r²SCAN predicts that trigonal Ti3PdS6 (P-31c) has an ε″ (interband, 0.5 eV) of 31, an ε″ (interband, 0.75 eV) of 26, an ε″ (interband, 1 eV) of 22, an ε″ (interband, 1.25 eV) of 15, an ε″ (interband, 1.5 eV) of 12 and an ε″ (interband, 2 eV) of 12.
r²SCAN predicts that hexagonal AlZn2Mg5 (P63/mmc) has an ε″ (interband, 3 eV) of 7.5 and an ε″ (interband, 5 eV) of 1.4.
r²SCAN gives rhombohedral Rh4Hf2MgLi (R-3m) an ε″ (interband, 3 eV) of 11 and an ε″ (interband, 5 eV) of 12.
r²SCAN predicts that monoclinic Ga2Ru2Sr2C (C2/m) has an ε″ (interband, 0.5 eV) of 39, an ε″ (interband, 0.75 eV) of 27, an ε″ (interband, 1 eV) of 19, an ε″ (interband, 1.25 eV) of 17, an ε″ (interband, 1.5 eV) of 15 and an ε″ (interband, 2 eV) of 13.
r²SCAN predicts that hexagonal CuHf6Te2 (P-62m) has an ε″ (interband, 0.5 eV) of 63, an ε″ (interband, 0.75 eV) of 46, an ε″ (interband, 1 eV) of 38, an ε″ (interband, 1.25 eV) of 33, an ε″ (interband, 1.5 eV) of 30 and an ε″ (interband, 2 eV) of 17.
r²SCAN predicts that tetragonal ScGe2 (I41/amd) has an ε″ (interband, 3 eV) of 16 and an ε″ (interband, 5 eV) of 9.9.
r²SCAN gives monoclinic AuPd6Ba2P (C2/m) an ε″ (interband, 0.5 eV) of 28, an ε″ (interband, 0.75 eV) of 17, an ε″ (interband, 1 eV) of 22, an ε″ (interband, 1.25 eV) of 22, an ε″ (interband, 1.5 eV) of 22 and an ε″ (interband, 2 eV) of 18.
r²SCAN gives monoclinic Ga2NiMg8 (C2/m) an ε″ (interband, 0.5 eV) of 72, an ε″ (interband, 0.75 eV) of 40, an ε″ (interband, 1 eV) of 35, an ε″ (interband, 1.25 eV) of 43, an ε″ (interband, 1.5 eV) of 49 and an ε″ (interband, 2 eV) of 32.
r²SCAN predicts that SrNi6Sn6 (Immm) has an ε″ (interband, 0.5 eV) of 60, an ε″ (interband, 0.75 eV) of 37, an ε″ (interband, 1 eV) of 33, an ε″ (interband, 1.25 eV) of 27, an ε″ (interband, 1.5 eV) of 19 and an ε″ (interband, 2 eV) of 18.
r²SCAN gives orthorhombic AgCaO2 (Cmmm) an ε″ (interband, 3 eV) of 1.3 and an ε″ (interband, 5 eV) of 2.1.
r²SCAN predicts that rhombohedral Zr2CBi (R-3m) has an ε″ (interband, 3 eV) of 9.5 and an ε″ (interband, 5 eV) of 12.
r²SCAN gives monoclinic Th6AsSe2S3 (C2/m) an ε″ (interband, 0.5 eV) of 54, an ε″ (interband, 0.75 eV) of 51, an ε″ (interband, 1 eV) of 38, an ε″ (interband, 1.25 eV) of 22, an ε″ (interband, 1.5 eV) of 11 and an ε″ (interband, 2 eV) of 5.1.
r²SCAN gives monoclinic AuPtZr2 (P21/m) an ε″ (interband, 0.5 eV) of 42, an ε″ (interband, 0.75 eV) of 36, an ε″ (interband, 1 eV) of 34, an ε″ (interband, 1.25 eV) of 30, an ε″ (interband, 1.5 eV) of 25 and an ε″ (interband, 2 eV) of 18.
r²SCAN predicts that tetragonal Zn2Ag4La (I4/mmm) has an ε″ (interband, 3 eV) of 9.0 and an ε″ (interband, 5 eV) of 6.0.
r²SCAN predicts that tetragonal AgMgCa2 (P4/mmm) has an ε″ (interband, 0.5 eV) of 43, an ε″ (interband, 0.75 eV) of 11, an ε″ (interband, 1 eV) of 5.0, an ε″ (interband, 1.25 eV) of 3.6, an ε″ (interband, 1.5 eV) of 6.9 and an ε″ (interband, 2 eV) of 6.6.
r²SCAN predicts that orthorhombic Ga4PdIrSr2 (Amm2) has an ε″ (interband, 3 eV) of 8.3 and an ε″ (interband, 5 eV) of 5.1.
r²SCAN predicts that rhombohedral Al9Y2La (R-3m) has an ε″ (interband, 0.5 eV) of 120, an ε″ (interband, 0.75 eV) of 67, an ε″ (interband, 1 eV) of 62, an ε″ (interband, 1.25 eV) of 51, an ε″ (interband, 1.5 eV) of 40 and an ε″ (interband, 2 eV) of 25.
r²SCAN gives orthorhombic Cu2Ni2La3Ge2Si2 (Immm) an ε″ (interband, 0.5 eV) of 66, an ε″ (interband, 0.75 eV) of 31, an ε″ (interband, 1 eV) of 23, an ε″ (interband, 1.25 eV) of 23, an ε″ (interband, 1.5 eV) of 17 and an ε″ (interband, 2 eV) of 13.
r²SCAN predicts that kotulskite (PdTe) (P63/mmc) has an ε″ (interband, 3 eV) of 3.7 and an ε″ (interband, 5 eV) of 7.8.
r²SCAN gives hexagonal Ag6CaSr2 (P6/mmm) an ε″ (interband, 3 eV) of 4.3 and an ε″ (interband, 5 eV) of 3.3.
r2SCAN+rVV10 gives orthorhombic Bi3Pd2Ca (Pmc21) an ε″ (interband, 3 eV) of 13 and an ε″ (interband, 5 eV) of 7.3.
r²SCAN gives cubic Cr4WNb (F-43m) an ε″ (interband, 3 eV) of 23 and an ε″ (interband, 5 eV) of 21.
r2SCAN+rVV10 predicts that tetragonal Bi4Ru (P4/nbm) has an ε″ (interband, 3 eV) of 25 and an ε″ (interband, 5 eV) of 9.2.
r²SCAN gives tetragonal Al4GaPt3Y2 (P-4m2) an ε″ (interband, 3 eV) of 9.0 and an ε″ (interband, 5 eV) of 8.1.